Computed values

compound, symmetry, system, functional, remark, result
beta-Ga2O3, C2/m, Sn on Ga's site next to Ti on Ga's site, PBE0, -, E_b (positive means attraction) for Sn_Ga^{+1} + Ti_Ga^{+1} → (Sn_Ga–Ti_Ga)^{+2} -0.38 eV; E_b (positive means attraction) for Sn_Ga^{+1} + Ti_Ga^{0} → (Sn_Ga–Ti_Ga)^{+1} 0.01 eV
baddeleyite (zirconia), -, La_Zr–F_i complex, HSE06, the host may rearrange around La_Zr–F_i(0); the host may rearrange around F_i(0); F_i can rearrange into a lower defect, E_b (positive means attraction) for neutral pair from neutral constituents 2.43 eV
cubic scandium oxide, -, Mg_Sc–Zr_Sc complex, HSE06, -, E_b (positive means attraction) for Mg_Sc^{0} + Zr_Sc^{+1} → (Mg_Sc–Zr_Sc)^{+1} 0.10 eV; E_b (positive means attraction) for Mg_Sc^{-1} + Zr_Sc^{+1} → (Mg_Sc–Zr_Sc)^{0} 0.33 eV; E_b (positive means attraction) for Mg_Sc^{-1} + Zr_Sc^{-1} → (Mg_Sc–Zr_Sc)^{-2} -0.09 eV
zinc-blende SiGe, F-43m, "C on Si's site next to interstitial H, an ordered alloy", r2SCAN, C_Si–H_i can rearrange into a lower defect; C_Si(0) can rearrange into a lower defect, E_b (positive means attraction) for C_Si^{0} + H_i^{0} → (C_Si–H_i)^{0} 1.46 eV
α-quartz silica, P3221, Zr_Si–Li_i complex, HSE06, the host may rearrange around Zr_Si–Li_i(-1); the host may rearrange around Li_i(-1), E_b (positive means attraction) for Fermi level at the conduction band minimum 0.92 eV
GaN (gallium nitride), -, Mg_Ga–v_Ga complex, HSE06, Mg_Ga–v_Ga can rearrange into a lower defect, E_b (positive means attraction) for Mg_Ga^{-1} + v_Ga^{0} → (Mg_Ga–v_Ga)^{-1} 0.04 eV; E_b (positive means attraction) for Mg_Ga^{-1} + v_Ga^{-1} → (Mg_Ga–v_Ga)^{-2} -0.21 eV; E_b (positive means attraction) for Mg_Ga^{-1} + v_Ga^{-2} → (Mg_Ga–v_Ga)^{-3} -0.57 eV
α-quartz GeO2, P3121, P on Ge's site next to Si on Ge's site, HSE06, -, E_b (positive means attraction) for P_Ge^{+1} + Si_Ge^{0} → (P_Ge–Si_Ge)^{+1} -0.05 eV
ZnO (zinc oxide), -, N_O–Sn_Zn complex, HSE06, the host may rearrange around N_O(+3), E_b (positive means attraction) for Fermi level at the valence band maximum -0.93 eV
hexagonal lanthanum oxide, P-3m1, Al_La–Sr_La complex, HSE06, the host may rearrange around Al_La–Sr_La(+1); the host may rearrange around Sr_La(+1), E_b (positive means attraction) for Fermi level at the host's own trapped hole's level 0.34 eV
InP (indium phosphide), -, P_In–Si_In complex, HSE06, -, E_b (positive means attraction) for P_In^{+2} + Si_In^{+1} → (P_In–Si_In)^{+3} -0.70 eV; E_b (positive means attraction) for P_In^{+1} + Si_In^{+1} → (P_In–Si_In)^{+2} -0.02 eV; E_b (positive means attraction) for P_In^{0} + Si_In^{+1} → (P_In–Si_In)^{+1} 0.57 eV
Si2N2O (disilicon dinitride oxide), Cmc21, F_O–v_Si complex, HSE06, the host may rearrange around v_Si(-2); v_Si can rearrange into a lower defect, E_b (positive means attraction) for Fermi level in the middle of the gap 4.26 eV
ZnTe, F-43m, P on Te's site next to interstitial H, HSE06, -, E_b (positive means attraction) for Fermi level at the valence band maximum 1.32 eV; E_b (positive means attraction) for Fermi level in the middle of the gap 1.32 eV; E_b (positive means attraction) for Fermi level at the conduction band minimum -0.28 eV; E_b (positive means attraction) for neutral pair from neutral constituents 2.92 eV
monoclinic hafnium oxide, -, Ca_Hf–H_i complex, PBE0, -, E_b (positive means attraction) for Ca_Hf^{-2} + H_i^{+1} → (Ca_Hf–H_i)^{-1} 0.88 eV; E_b (positive means attraction) for Ca_Hf^{-2} + H_i^{-1} → (Ca_Hf–H_i)^{-3} -0.19 eV
α-alumina, R-3c, C_Al–H_i complex, PBE0, the host may rearrange around C_Al–H_i(-3); the host may rearrange around C_Al(-2), E_b (positive means attraction) for C_Al^{-2} + H_i^{-1} → (C_Al–H_i)^{-3} 3.42 eV
MgO (magnesium oxide), -, Ga_Mg–H_i complex, PBE0, -, E_b (positive means attraction) for Ga_Mg^{+1} + H_i^{+1} → (Ga_Mg–H_i)^{+2} -0.34 eV; E_b (positive means attraction) for Ga_Mg^{+1} + H_i^{-1} → (Ga_Mg–H_i)^{0} 1.13 eV; E_b (positive means attraction) for Ga_Mg^{-1} + H_i^{-1} → (Ga_Mg–H_i)^{-2} 0.03 eV
β-silicon nitride, -, B_Si–Ge_Si complex, HSE06, some electrons of B_Si–Ge_Si(-3) may be the host's own, E_b (positive means attraction) for B_Si^{-1} + Ge_Si^{-2} → (B_Si–Ge_Si)^{-3} -0.75 eV
AlN (aluminum nitride), -, B_Al–Y_Al complex, HSE06, -, E_b (positive means attraction) for Fermi level at the valence band maximum 0.64 eV; E_b (positive means attraction) for Fermi level in the middle of the gap 0.41 eV; E_b (positive means attraction) for Fermi level at the conduction band minimum 0.51 eV; E_b (positive means attraction) for neutral pair from neutral constituents 0.41 eV
HfSiO4 (hafnium silicate), I41/amd, v_Hf–v_O complex, PBE0, v_Hf–v_O(-4) may not be converged; v_Hf(-4) may not be converged, E_b (positive means attraction) for v_Hf^{-4} + v_O^{0} → (v_Hf–v_O)^{-4} 0.89 eV
rutile tin dioxide, P42/mnm, Sb_Sn–v_Sn complex, r2SCAN, Sb_Sn–v_Sn can rearrange into a lower defect; v_Sn(-4) may not be converged; v_Sn can rearrange into a lower defect, E_b (positive means attraction) for Sb_Sn^{+1} + v_Sn^{-4} → (Sb_Sn–v_Sn)^{-3} 1.97 eV
cubic boron arsenide, -, As_B–As_B complex, HSE06, -, E_b (positive means attraction) for Fermi level at the valence band maximum -1.60 eV; E_b (positive means attraction) for Fermi level in the middle of the gap -0.11 eV; E_b (positive means attraction) for Fermi level at the conduction band minimum 0.57 eV; E_b (positive means attraction) for neutral pair from neutral constituents 0.57 eV
rhombohedral LaAlO3, R-3c, Mg on Al's site next to a vacancy of Al, PBE0, a level of Mg_Al–v_Al may be missing, E_b (positive means attraction) for Mg_Al^{-1} + v_Al^{-3} → (Mg_Al–v_Al)^{-4} -0.56 eV
HfZrO4, Pc, "Ga on Hf's site next to Ga on Hf's site, an ordered alloy", HSE06, -, E_b (positive means attraction) for Fermi level in the middle of the gap 0.00 eV
InGaZnO4 (IGZO), P2/m, "Mg_Zn–W_In complex, an ordered alloy", r2SCAN, -, E_b (positive means attraction) for Mg_Zn^{0} + W_In^{+2} → (Mg_Zn–W_In)^{+2} 0.01 eV; E_b (positive means attraction) for Mg_Zn^{0} + W_In^{+1} → (Mg_Zn–W_In)^{+1} 0.01 eV
zinc-blende boron nitride, -, C_N–Mg_B complex, PBE0, -, E_b (positive means attraction) for C_N^{+1} + Mg_B^{0} → (C_N–Mg_B)^{+1} 1.54 eV; E_b (positive means attraction) for C_N^{0} + Mg_B^{0} → (C_N–Mg_B)^{0} 1.81 eV; E_b (positive means attraction) for C_N^{0} + Mg_B^{-1} → (C_N–Mg_B)^{-1} 0.79 eV; E_b (positive means attraction) for C_N^{-1} + Mg_B^{-1} → (C_N–Mg_B)^{-2} -2.33 eV
Ge (germanium), -, Al_Ge–v_Ge complex, r2SCAN, -, E_b (positive means attraction) for Al_Ge^{-1} + v_Ge^{-2} → (Al_Ge–v_Ge)^{-3} 0.53 eV
zinc-blende GaAs, F-43m, Si on As's site next to Sn on Ga's site, HSE06, -, E_b (positive means attraction) for Fermi level at the valence band maximum 0.54 eV; E_b (positive means attraction) for Fermi level in the middle of the gap 0.54 eV; E_b (positive means attraction) for Fermi level at the conduction band minimum 0.54 eV; E_b (positive means attraction) for neutral pair from neutral constituents 1.89 eV
CuAu-I ordered InGaAs2, P-4m2, "Si on In's site next to a vacancy of As, an ordered alloy", HSE06, -, E_b (positive means attraction) for Fermi level at the valence band maximum -0.72 eV; E_b (positive means attraction) for Fermi level in the middle of the gap -0.72 eV
Si (silicon), -, Bi_Si–Ge_Si complex, r2SCAN, -, E_b (positive means attraction) for Bi_Si^{+1} + Ge_Si^{0} → (Bi_Si–Ge_Si)^{+1} 0.03 eV
4H-SiC, P63mc, As on Si's site next to Si on C's site, HSE06, As_Si–Si_C(+1) can rearrange into a lower defect; As_Si–Si_C can rearrange into a lower defect, E_b (positive means attraction) for Fermi level at the valence band maximum 0.35 eV; E_b (positive means attraction) for Fermi level in the middle of the gap 0.65 eV; E_b (positive means attraction) for neutral pair from neutral constituents 0.65 eV
AlAs (aluminum arsenide), -, O_As–Te_As complex, r2SCAN, -, E_b (positive means attraction) for O_As^{+1} + Te_As^{+1} → (O_As–Te_As)^{+2} -0.18 eV
cubic Y2O3, Ia-3, vacancy of O next to a vacancy of Y, r2SCAN, the host may rearrange around v_O–v_Y(+3); the host may rearrange around v_Y(+1), E_b (positive means attraction) for v_O^{+2} + v_Y^{+1} → (v_O–v_Y)^{+3} 1.12 eV
wurtzite beryllium oxide, -, F_O–H_i complex, HSE06, some electrons of F_O–H_i(-4) may be the host's own; F_O–H_i(-4) may not be converged; some electrons of F_O(-3) may be the host's own, E_b (positive means attraction) for F_O^{-3} + H_i^{-1} → (F_O–H_i)^{-4} -0.14 eV